According to r2SCAN, tetragonal TiNi2 (I4/mmm) has a volume of the conventional unit cell (6 atoms) of 73.02 Å³.

According to r2SCAN, orthorhombic CsSbTeO6 (Imma) has a volume of the conventional unit cell (36 atoms) of 536.0 Å³ and a volume per atom of 14.89 Å³.